| Formula | Space group | System | Functional | Remark | Result |
|---|---|---|---|---|---|
| wurtzite GaN | P63mc | interstitial Cr | r²SCAN with HSE06 band edges | further charges may be stable | (2+/3+) thermodynamic transition level above the valence band edge 1.62 eV; (2+/3+) thermodynamic transition level below the conduction band edge 1.58 eV; (1+/2+) thermodynamic transition level above the valence band edge 2.38 eV; (1+/2+) thermodynamic transition level below the conduction band edge 0.82 eV |
| monoclinic Ba3Fe2Ge4O14 | C2, #5 | - | r²SCAN+U | - | shear modulus μ 35.6 GPa; Young's modulus E 94.3 GPa; Poisson ratio 0.33; mass per unit volume 5.17 g/cm³; bulk modulus −V(∂P/∂V) 88.2 GPa; Ranganathan–Ostoja-Starzewski anisotropy index 1.2 |
| OsO2 | P42/mnm | - | r²SCAN | - | n(Os 5d) per atom summed over filled states 5.8; normalized first moment of the occupied Os 5d projected density of states about EF -3.08 eV; n(O 2p) per atom summed over filled states 4.8; normalized first moment of the occupied O 2p projected density of states about EF -5.85 eV |
| tetragonal ZnAlSn2As4 | I-42m, #121 | - | r²SCAN+rVV10 | - | magnitude of the As quadrupole coupling constant 88.0 MHz; highest NQR transition frequency for As 47.7 MHz |